Calculations on Au₄In₂Sn (R3̄m, #166) with r²SCAN yield an average atomic basin volume of gold from Bader analysis of 24.5 Å^3, an average atomic basin volume of indium from Bader analysis of 18.4 Å^3 and an average atomic basin volume of tin from Bader analysis of 19.9 Å^3.